Simulation summary

AlB2-type HfB2 [P6/mmm], start: PBEsol / G₀W₀@PBEsol (remark: a lower bound) / inelastic lifetime τ of 2 eV holes from PBEsol-based G0W0 32.9 fs / PBEsol+G₀W₀ inelastic mean free path (IMFP) of 2 eV holes 23.5 nm